Compound & Space group & Method & Result \\
\hline
AlSc$_2$YN$_4$ & R-3m, no. 166 & PET-OMat-S (machine-learned potential) & unit-cell volume (hexagonal axes, Z = 3) 276.9 Å³; volume per atom 11.54 Å³ \\
IrO2 & P42/mnm & vdW-DF-C09 & unit-cell volume (6 atoms) 63.37 Å³ \\
Al4TiO8 & C2/m & r2SCAN & unit-cell volume (Z = 2) 264.4 Å³ \\
Sb$_3$SeS$_3$ & P-1, no. 2 & r²SCAN+D4 & unit-cell volume 393.5 Å³; number of formula units Z 2; volume per atom 28.11 Å³ \\
Pt$_6$MnCd$_5$ & Immm, no. 71 & HSE12 & unit-cell volume (Z = 2) 402.3 Å³ \\
BiCuOI2 & P4/nmm & rev-vdW-DF2 & unit-cell volume (10 atoms) 253.8 Å³ \\
Mg$_2$Hg$_2$Se$_3$Te & P-4m2, no. 115 & MS1 & unit-cell volume (8 atoms) 233.4 Å³ \\
Mg2Zr2PdPtIn2 & P-4m2 & r2SCAN & unit-cell volume (Z = 1) 153.7 Å³ \\
Ta3W4Ru & Pmm2 & OFR2 & unit-cell volume 131.5 Å³; number of atoms in the cell 8 \\
NbNiYO$_5$ & Pc, no. 7 & r²SCAN+U & unit-cell volume 381.1 Å³; number of formula units Z 4 \\
Ir$_2$TiO$_7$ & P2$_1$/c, no. 14 & r²SCAN+rVV10 & unit-cell volume 428.4 Å³; number of formula units Z 4 \\
CaZrIr2Al & I-4m2 & PBEsol & unit-cell volume (10 atoms) 198.3 Å³ \\
In3AlN2As2 & Cmm2 & PBE & unit-cell volume 326.2 Å³; number of formula units Z 2 \\
GaLa$_6$Te$_5$ & C2/m, no. 12 & r²SCAN+rVV10 & unit-cell volume 804.7 Å³; number of formula units Z 2 \\
CdZn5Se3Te3 & P3m1 & r2SCAN & unit-cell volume 319.3 Å³; number of formula units Z 1 \\
SnPtBa & C2/m, no. 12 & r2SCAN & unit-cell volume (Z = 4) 352.1 Å³ \\
Y$_8$CAs$_3$S$_3$ & R-3m, no. 166 & r2SCAN & unit-cell volume (hexagonal axes, 45 atoms) 1062 Å³; volume per atom 23.60 Å³ \\
ZnCdOF$_2$ & C2, no. 5 & rev-vdW-DF2 & unit-cell volume 264.0 Å³; number of atoms in the cell 20 \\
AgPtTi$_4$ & Cmmm, no. 65 & PBEsol & unit-cell volume (Z = 2) 191.9 Å³ \\
IrNb$_5$ & Cmmm, no. 65 & PBEsol & unit-cell volume (12 atoms) 200.9 Å³ \\
Ga$_2$Au$_5$Ca & Immm, no. 71 & PBEsol & unit-cell volume (16 atoms) 303.1 Å³ \\
GaScO$_2$ & P-1, no. 2 & r2SCAN & unit-cell volume (Z = 18) 926.6 Å³; volume per atom 12.87 Å³ \\
Ga$_3$PAs$_2$ & P3m1, no. 156 & PBE & unit-cell volume 138.3 Å³; number of atoms in the cell 6; volume per atom 23.05 Å³ \\
B2 RhY & - & PBEsol & unit-cell volume (Z = 1) 38.67 Å³ \\
InBP2 & P3m1 & PBEsol & unit-cell volume 70.86 Å³; number of atoms in the cell 4; volume per atom 17.71 Å³ \\
barium manganate(VI) (BaMnO$_4$) & Pnma, no. 62 & r²SCANh & unit-cell volume (24 atoms) 364.1 Å³ \\
Pt$_2$ZrMgSb$_2$ & I-42d, no. 122 & r2SCAN & unit-cell volume 512.6 Å³; number of formula units Z 4; volume per atom 21.36 Å³ \\
Pt2GeSi & Pmma & r2SCAN & unit-cell volume 122.4 Å³; number of formula units Z 2 \\
MgSr$_2$O$_2$Cl$_2$ & I4/mmm, no. 139 & r²SCAN+rVV10 & unit-cell volume 247.2 Å³; number of formula units Z 2 \\
Rh$_6$ScC$_2$S$_2$ & Pm, no. 6 & PET-OMAD-S (machine-learned potential) & unit-cell volume 144.1 Å³; number of formula units Z 1 \\
MgHf2C & P63/mmc & MACE-MPA-0 (machine-learned potential) & unit-cell volume 143.1 Å³; number of atoms in the cell 8 \\
Mg3Co5Ni4B6 & P2 & r2SCAN & unit-cell volume 177.1 Å³; number of atoms in the cell 18 \\